r2SCAN predicts that Pd3SnTe (space group Pmc21) has a small-sphere absorption in water over the 400–700 nm range of 22 μm²/μm³ and a small-sphere absorption in water over the 700–1350 nm range of 4.9 μm²/μm³.

r2SCAN predicts that Ti₂Co₂RhIrSi₂ (space group P4̄m2) has a small-sphere absorption in water over the 400–700 nm range of 5.3 μm²/μm³ and a small-sphere absorption in water over the 700–1350 nm range of 1.7 μm²/μm³.

r2SCAN predicts that Ba4AgAuO (space group Cmcm) has a small-sphere absorption in water over the 400–700 nm range of 39 μm²/μm³ and a small-sphere absorption in water over the 700–1350 nm range of 12 μm²/μm³.

r2SCAN predicts that PtAgAu (space group P3m1) has a small-sphere absorption in water over the 400–700 nm range of 22 μm²/μm³ and a small-sphere absorption in water over the 700–1350 nm range of 4.0 μm²/μm³.

r2SCAN gives Ca₂Pd₃PtGa₄ (space group P4̄m2) a small-sphere absorption in water over the 400–700 nm range of 31 μm²/μm³ and a small-sphere absorption in water over the 700–1350 nm range of 3.8 μm²/μm³.

r²SCAN+U gives NiFe(BO₃)₂ (space group R3̄) a small-sphere absorption in water over the 400–700 nm range of 9.9 μm²/μm³ and a small-sphere absorption in water over the 700–1350 nm range of 16 μm²/μm³.

r2SCAN predicts that Nb₂VIr (space group P4₂/mmc) has a small-sphere absorption in water over the 400–700 nm range of 9.5 μm²/μm³ and a small-sphere absorption in water over the 700–1350 nm range of 2.8 μm²/μm³.

r2SCAN gives NbRhSb (space group F4̄3m) a small-sphere absorption in water over the 400–700 nm range of 5.9 μm²/μm³ and a small-sphere absorption in water over the 700–1350 nm range of 5.4 μm²/μm³.